DFT results

When a La2Ni3 contact to diamond(001) is calculated with r²SCAN with HSE06 band edges (remark: this method failed its lab check), the electron barrier height is 4.11 eV and the hole barrier height is 1.18 eV.

We ran DFT-r2SCAN on O as an interstitial at the interface of TiGe2(010) on Ge(001) (1.24×10¹⁴ per cm²) (remark: another sort of site lies lower; the Fermi level reaches a band edge; an idealized interface; this method failed its lab check) and found that its n-type SBH is 0.39 eV and its Schottky barrier height to p-type material, φBp is -0.04 eV.

We ran r²SCAN+rVV10 with HSE06 band edges on Pnnm platinum digermanide (110)/P4/nmm lanthanum copper oxyselenide (100) (remark: this method failed a lab check: a barrier's change between two metals on one substrate) and found that its electron barrier height is 1.56 eV and its hole barrier height is 1.07 eV.

When Fm-3m titanium nitride (100)/P42/mnm zinc fluoride (100) is calculated with r²SCAN+rVV10 with HSE06 band edges (remark: this method failed a lab check: a barrier's change between two metals on one substrate), the electron barrier height is 0.215 eV and the hole barrier height is 5.94 eV.

When a Hf2Cu contact to aluminum nitride (10-10) is calculated with r²SCAN with HSE06 band edges (remark: this method failed its lab check), the electron barrier height is 2.35 eV and the hole barrier height is 3.26 eV.

When a CoGa contact to cadmium selenide (10-10) is calculated with r²SCAN with HSE06 band edges (remark: this method failed a lab check: a barrier's change between two contacts on one III–V crystal; this method failed a lab check: a barrier's change between two nitrides or other such compounds on Si or Ge), the electron barrier height is -0.04 eV and the hole barrier height is 1.46 eV.

When Fm-3m nickel(111)/P63/mmc InGaO3(0001) is calculated with r²SCAN+rVV10 with HSE06 band edges (remark: this method failed a lab check: a barrier's change between two metals on one substrate), the electron barrier height is 1.10 eV and the hole barrier height is 2.20 eV.

We ran r²SCAN+rVV10 with HSE06 band edges on I41/amd Zr9S2(101)/P3221 silica(10-10) (remark: this method failed a lab check: a barrier's change between two metals on one substrate) and found that its electron barrier height is 2.80 eV and its hole barrier height is 5.07 eV.